Simulation summary

| Compound | Method | Remark | Result |
|---|---|---|---|
| monolayer MoSi2N4 on CoSi2(111) | r2SCAN+rVV10 with HSE06 band edges | this method failed a lab check: a barrier's change between two contacts, against spectra | ΦBn 1.27 eV; ΦBp 1.11 eV |
| IrSn/GaAs(001) stack | r2SCAN with HSE06 band edges | this method failed its lab check | ΦBn 0.64 eV; ΦBp 0.59 eV |
| a-Al0.7Be0.3O1.35 gate dielectric on 4H-SiC | r2SCAN with hybrid band edges | a learned potential made the glass; this method failed a lab check: barrier for electrons | electron injection barrier 1.214 eV |
| HfGe2/AlGaAs2(110) stack | r2SCAN with HSE06 band edges | this method failed a lab check: a barrier's change between two contacts on one III–V crystal; this method failed a lab check: a barrier's change between two nitrides or other such compounds on Si or Ge | ΦBn 0.86 eV; ΦBp 0.88 eV |
| Nb2CS2/1L TiS3 junction | r2SCAN+rVV10 with HSE06 band edges | this method failed a lab check: a barrier's change between two contacts, against spectra | ΦBn 0.867 eV; ΦBp 0.248 eV |
| ZrN on GaN(000-1) | r2SCAN with HSE06 band edges | this method failed its lab check | ΦBn -0.25 eV; ΦBp 3.40 eV |
| Ag(111) on an Ag3AsS4(010) substrate | r2SCAN+rVV10 with HSE06 band edges | this method failed a lab check: a barrier's change between two metals on one substrate | ΦBn 0.479 eV; ΦBp 1.11 eV |
| Pd(100) on an AlInAs2(001) [zincblende (100)] substrate | r2SCAN+rVV10 with HSE06 band edges | this method failed a lab check: a barrier's change between two metals on one substrate | ΦBn 0.568 eV; ΦBp 0.830 eV |